Simulation summary

Within r²SCAN, CP$_{2}$Si (P1) is found to have a unit cell volume of 256.0 Å³, a number of atoms in the cell of 16 and a volume per atom of 16.00 Å³.